{"compound": "Sr3LaMg8", "space_group": "R3m", "method": "DFT-r2SCAN", "ΔE_hull [meV atom⁻¹]": 11, "cohesion energy [eV atom⁻¹]": 2.03, "Fermi-level density of states [per eV per atom]": 0.77, "γ_bare [mJ/(mol K²)]": 21.7, "crystal density [g/cc]": 2.70}